Calculated properties

Calculations on PdPb2Br6(1 0 0) (P2_1/c, No. 14) (top layer Br, then Pb, from the bulk band edges) with HSE06 yield an E_vac − E_CBM of 4.89 eV.
Calculations on Al3CuP2Se2 (P-4m2, No. 115) (+1% biaxial strain in the (001) plane) with PET-OMat-S+D3(BJ) (machine-learned potential) yield an elastic strain energy of 1.355 meV/atom and a mean in-plane stress (negative in compression) of 1.032 GPa.